Task: estimate the r2SCAN+rVV10 result for TiB2(0001)/HfMo2(111).
Answer: work of separation 8.09 J m-2, shortest nearest-neighbor distance across the interface 2.35 Å and contact potential across the interface 2.48 eV

Task: estimate the r2SCAN result for Mg3Co2In7 in C2/c, no. 15.
Answer: Co-site Vzz -1.40 ×10²¹ V/m², asymmetry parameter of the electric field gradient at Co 0.69, magnitude of the Co quadrupole coupling constant 14.2 MHz and highest-frequency Co NQR line 2.90 MHz

Q: What does r2SCAN+rVV10 give for Lu3AgO6 in P-1, no. 2?
A: The computed minimum vertical band gap is 1.250 eV.

Q: What does r2SCAN give for W2O3(PO4)2 in Pnma, no. 62?
A: The root mean square displacement (RMSD) of W along the crystallographic a axis at 298 K is 0.071 Å, the u_rms(W) along b at 298 K is 0.061 Å, the √⟨u_c²⟩ of W at 298 K is 0.072 Å, the root mean square displacement (RMSD) of P along the crystallographic a axis at 298 K is 0.075 Å, the u_rms(P) along b at 298 K is 0.065 Å and the √⟨u_c²⟩ of P at 298 K is 0.075 Å.